crystal, space group, method, N(E_F) [per eV per atom]
La4Ir2Pd, C2/m, r2SCAN, 0.81
Mg2InSn2, Cmmm, r2SCAN, 0.39